Computed values

With r2SCAN with HSE06 band edges, we obtain for Be-site Cr in chalcopyrite BeSiAs₂ a (+/0) donor level above the valence band of 0.49 eV, a (+/0) donor level below the conduction band of 1.17 eV, a (0/-) acceptor level above the valence band of 1.27 eV and a (0/-) acceptor level below the conduction band of 0.39 eV.